Ba$_3$Si$_4$P$_6$ (space group P2$_1$/m), self-trapped hole (STH) by r²SCAN (remark: no self-trapped carrier was found) => E$_{trap}$ 0.00 eV
Ag$_2$Cd$_3$P$_{10}$ (space group R3m), self-trapped hole (STH) by r²SCAN (remark: no self-trapped carrier was found) => E$_{trap}$ 0.00 eV
Ba$_2$MgC$_6$O$_6$N$_6$ (space group R-3), small electron polaron by r²SCAN => E$_{trap}$ 0.45 eV, energy level below the conduction band minimum 1.15 eV, lattice deformation energy 0.70 eV
MgTeO$_4$ (space group P2/c), self-trapped hole (STH) by r²SCAN => E$_{trap}$ 0.70 eV, energy level above the valence band maximum 1.85 eV, lattice deformation energy 1.15 eV, migration barrier 0.11 eV
Cu2CdSiTe2S2 (space group Fmm2), self-trapped electron by r²SCAN (remark: no self-trapped carrier was found) => E$_{trap}$ 0.00 eV
CdGa$_4$As$_4$S (space group R3m), self-trapped hole (STH) by r²SCAN (remark: no self-trapped carrier was found) => E$_{trap}$ 0.00 eV
HfAs$_2$O$_7$ (space group P2$_1$/c), self-trapped hole (STH) by r²SCAN => E$_{trap}$ 0.97 eV, energy level above the valence band maximum 2.54 eV, lattice deformation energy 1.57 eV
SiAs$_4$Se$_8$ (space group F-43m), small electron polaron by r2SCAN+rVV10 (remark: no self-trapped carrier was found) => E$_{trap}$ 0.00 eV
NaAgZnF$_4$ (space group Imma), self-trapped hole (STH) by r²SCAN => E$_{trap}$ 1.15 eV, energy level above the valence band maximum 2.47 eV, lattice deformation energy 1.32 eV, migration barrier 0.33 eV
ordered BeSn$_{0.5}$Ge$_{0.5}$P$_2$ (space group I-4), small electron polaron by r²SCAN (remark: no self-trapped carrier was found) => E$_{trap}$ 0.00 eV
sinnerite (Cu$_6$As$_4$S$_9$), self-trapped hole (STH) by r²SCAN (remark: no self-trapped carrier was found) => E$_{trap}$ 0.00 eV
Ag$_2$ZnIn$_2$S$_5$ (space group Cm), self-trapped hole (STH) by r²SCAN (remark: no self-trapped carrier was found) => E$_{trap}$ 0.00 eV
Lu3ScO6 (space group R-3), self-trapped electron by r²SCAN => E$_{trap}$ 0.33 eV, energy level below the conduction band minimum 1.55 eV, lattice deformation energy 1.22 eV
BeZnSi2P4 (space group I-4), self-trapped electron by r²SCAN (remark: no self-trapped carrier was found) => E$_{trap}$ 0.00 eV
Ag$_2$W$_2$O$_7$ (space group P-1), self-trapped hole (STH) by r²SCAN => E$_{trap}$ 0.21 eV, energy level above the valence band maximum 0.57 eV, lattice deformation energy 0.36 eV, migration barrier 0.03 eV
Pb$_2$B$_2$O$_5$ (space group P1), self-trapped hole (STH) by r²SCAN => E$_{trap}$ 0.64 eV, energy level above the valence band maximum 1.63 eV, lattice deformation energy 0.99 eV